hybrid DFT (HSE06) gives Sr vacancy in Sr3AlP3 in Cmce (site 8f at 0 0.17 0.15) a double acceptor level (−1/−2) above Ev of 0.60 eV and a double acceptor level (−1/−2) below Ec of 1.19 eV.